crystal	symmetry	case	functional	DFT-r2SCAN adsorption energy of atomic hydrogen [eV]
CeRhIn	P-62m	(10-11) surface	r2SCAN	-0.569